Computed values

r2SCAN+rVV10 predicts that rhombohedral CsLiTlSb (R3m, no. 160) has an energy separation between the two highest valence bands of 0.49 eV. DFT-r2SCAN gives tetragonal BaLaS2Br (P4/nmm, no. 129) an electronic DOS in a window of about ±0.2 eV centered on the Fermi energy of 0.192 states/eV per atom. PET-OMat-S+D3(BJ) (machine-learned potential) gives rhombohedral Zr3S2Se4 (R3, no. 146) (uniaxially strained by +1% along [0001]) a strain energy of 0.340 meV atom⁻¹ and a uniaxial stress (tension positive) of 0.469 GPa. DFT-HSE06 predicts that monoclinic Ce(OH)2F (P2_1/m, no. 11) has a maximum magnitude of the atomic-sphere moment μ(Ce) of 0.95 μ_B.